With r²SCAN, we obtain for CuGa4Pt2Sr in R-3m a unit-cell volume (hexagonal axes, Z = 3) of 437.5 Å³ and a volume per atom of 18.23 Å³. Calculations on actinium oxybromide in P4/nmm with PBEsol yield a unit-cell volume (Z = 2) of 135.0 Å³. Calculations on 1T-zirconium ditelluride in P-3m1 with optB86b-vdW yield a cell volume V (Z = 1) of 89.22 Å³. Calculations on Ag2AlGaTe6Zn2 in P1 with r²SCAN yield a unit-cell volume of 360.5 Å³, a number of atoms in the cell of 12 and a volume per atom of 30.04 Å³.